Compound & Space group & Method & Remark & Result \\
\hline
Mo5Mn3Er8O28 & C2 & r²SCAN+U & 4f moments left out; the magnetic order is undecided & site magnetic moment (max.) 3.93 μB; saturation magnetisation μ_0M_s 0.00 T; min(E_non-FM) − EFM -2 meV per magnetic atom \\
Al2Pd5U & I4/mmm & r2SCAN meta-GGA & the magnetic order is undecided & site magnetic moment (max.) 2.31 μB; saturation magnetisation μ_0M_s 0.23 T; Fermi-level spin polarization magnitude 66 %; min(E_non-FM) − EFM 0.0 meV per magnetic atom \\
Zr2Fe2Sn & P4/mbm & r2SCAN meta-GGA & - & site magnetic moment (max.) 2.30 μB; saturation magnetisation μ_0M_s 0.47 T; Fermi-level spin polarization magnitude 1 %; min(E_non-FM) − EFM 13 meV per magnetic atom \\
Fe3Ni2Sb4 & P42/m & r2SCAN meta-GGA & - & site magnetic moment (max.) 2.90 μB; saturation magnetisation μ_0M_s 0.00 T; Fermi-level spin polarization magnitude 0.00 %; min(E_non-FM) − EFM -4.2 meV per magnetic atom \\